DFT results

When LaSnAlTiO6 (F-43m) is calculated with PBE, the unit cell volume (40 atoms) is 468.4 Å³ and the volume per atom is 11.71 Å³.

When ZrSn2S4Se2 (P3m1) is calculated with vdW-DF-cx, the unit cell volume is 209.7 Å³ and the number of formula units Z is 1.

We ran SevenNet-l3i5 (machine-learned potential) on Ni2W3 (C2/m) and found that its unit cell volume (10 atoms) is 140.3 Å³.

We ran r2SCAN on CoFe14Ge (Cmmm) and found that its unit cell volume is 377.3 Å³, its number of formula units Z is 2 and its volume per atom is 11.79 Å³.

We ran r2SCAN+D3(BJ)-ATM on Al2ScYO6 (Pmn21) and found that its unit cell volume (20 atoms) is 194.1 Å³.

We ran r2SCAN+rVV10 on W3Te2Se4 (C2/c) and found that its unit cell volume (36 atoms) is 811.8 Å³.

When B2 TcV is calculated with r2SCAN+SOC, the unit cell volume is 27.18 Å³ and the number of formula units Z is 1.

When InAl2NP2 (Imm2) is calculated with PET-OMat-S (machine-learned potential), the unit cell volume is 224.1 Å³, the number of formula units Z is 2 and the volume per atom is 18.67 Å³.

We ran r2SCAN on Ni9Y2La (R-3m) and found that its unit cell volume (hexagonal axes) is 519.4 Å³ and its number of formula units Z is 3.

When InBSb2 (R3m) is calculated with PET-OMat-S (machine-learned potential), the unit cell volume (hexagonal axes) is 311.5 Å³ and the number of formula units Z is 3.

We ran r2SCAN on Sn2InS4 (Cmmm) and found that its unit cell volume (Z = 2) is 338.5 Å³.

When NiCo (P-6m2) is calculated with PET-OMat-S (machine-learned potential), the unit cell volume (Z = 1) is 21.60 Å³.

We ran r2SCAN on BaAg3Al2 (Cmcm) and found that its unit cell volume is 537.4 Å³ and its number of formula units Z is 4.

When Ti3ScN5 (Cm) is calculated with r2SCAN+rVV10, the unit cell volume (Z = 2) is 194.8 Å³.

When In2Ba3P4 (C2/c) is calculated with r2SCAN+D4, the unit cell volume (36 atoms) is 1083 Å³.

We ran HSE06 on Zn3CaS2Se2 (R3m) and found that its unit cell volume (hexagonal axes) is 575.1 Å³, its number of formula units Z is 3 and its volume per atom is 23.96 Å³.

When MgNa2F4 (I4/mmm) is calculated with r2SCAN, the unit cell volume is 175.0 Å³ and the number of formula units Z is 2.

When CaGaSiH (P3m1) is calculated with r2SCAN, the unit cell volume is 68.26 Å³ and the number of atoms in the cell is 4.

When PtCo (Pm-3m) is calculated with WC, the unit cell volume is 26.49 Å³ and the number of atoms in the cell is 2.

When cristobalite-type BAsO4 (I-4) is calculated with PBEsol, the unit cell volume is 138.6 Å³ and the number of atoms in the cell is 12.

When lautite (CuAsS) (Pnma) is calculated with r2SCAN, the unit cell volume (Z = 4) is 231.3 Å³ and the volume per atom is 19.27 Å³.

We ran PET-MAD-S 1.6 (machine-learned potential) on Sn2SSe (Cm) (remark: doubtful: it relaxed to a cell whose proportions differ from the given one's by over 8%) and found that its unit cell volume is 856.3 Å³ and its number of formula units Z is 8.

We ran r2SCAN on Zr2CaSrO6 (Imm2) and found that its unit cell volume (20 atoms) is 271.1 Å³.

When BaPbTi2O6 (P4mm) is calculated with MACE-MPA-0 (machine-learned potential), the unit cell volume is 142.6 Å³ and the number of atoms in the cell is 10.